Compound	Space group	Method	Optimally tuned α_SR [%]	Mean-square spread of the Wannier orbital chosen for optimal tuning [Å²]
potassium copper zirconium sulfide KCuZrS3	Cmcm	an optimally tuned hybrid (PBE-based)	28.2	2.32
PbAl2O(BO3)2	R32	an optimally tuned hybrid (PBE-based)	39.5	0.87